CoAsS (cobalt arsenic sulfide) [Pmn21] / HSE06 hybrid DFT / computed minimum direct energy gap: 1.77 eV / computed E_gap with SO coupling: 0.79 eV; vs observed: CoAsS (cobaltite, Pca21): band gap = 0.6 eV (298 K)